Computed values

crystal	symmetry	case	method	remark	result
Ba2Au4Zn3Al	P-4m2	-	r2SCAN meta-GGA	-	occupation n_3p per Al atom 2.8; normalized first moment of the occupied Al 3p projected density of states about EF -2.68 eV
Fm-3m Al(110) on Cmc21 BaMgF4(010), fit 2	-	-	r²SCAN+rVV10	this method failed a lab check: work of separation	work of separation 0.531 J m-2
CsBa2La4Al3Ti2Ta2O22	P4/mmm	-	r2SCAN meta-GGA	-	atomic volume 13 Å3/atom
La3PS2	Immm	-	r²SCAN+rVV10	-	shear elastic modulus 46.8 GPa; Young's modulus 118 GPa; Poisson coefficient 0.26; mass density 5.44 g/cm3; bulk modulus (K) 83.8 GPa; A^U 1.5
Rb2PtH6	Fm-3m	-	r2SCAN meta-GGA	-	static k value 5
Sc3Co2In	P4/mmm	-	r2SCAN meta-GGA	-	shear elastic modulus 59.5 GPa; Young's modulus 146 GPa; Poisson coefficient 0.23; mass density 5.67 g/cm3; bulk modulus (K) 89.5 GPa; A^U 0.27
thulium titanate	Fd-3m	O_i, under the most favorable growth conditions for the defect	r²SCAN with HSE06 band edges	further charges may be stable	formation energy for EF in the middle of the band gap 0.73 eV
RbKCl2	R-3m	-	r²SCAN+rVV10	-	⟨V_Bader⟩(Rb) 28.5 Å³; ⟨V_Bader⟩(K) 21.6 Å³; ⟨V_Bader⟩(Cl) 39.6 Å³
Ag2.667Cu0.333PSe4	Pmn21	random solid solution	HSE06 hybrid DFT	-	calculated E_gap with SO coupling 1.43 eV
Y3MgSc3Se8	R-3m	-	r2SCAN meta-GGA	-	imaginary part of the dielectric constant due to interband transitions at 3 eV 0.35; imaginary part of the dielectric constant due to interband transitions at 5 eV 8.7
lead chromate	P21/c	-	DFT-LDA	-	effective isotropic shear modulus μ 24.7 GPa; isotropic Young's modulus 65.3 GPa; Poisson coefficient ν in the isotropic approximation 0.323; elastic constant C11 133 GPa; elastic constant C12 28.9 GPa; elastic constant C13 39.9 GPa
tetragonal AlGaAs2(112) [zincblende (110)] covered by cubic InSb(110)	-	-	r²SCAN+rVV10 with HSE06 band edges	-	band offset VBM(InSb) − VBM(AlGaAs2) 0.59 eV; band offset CBM(InSb) − CBM(AlGaAs2) -1.07 eV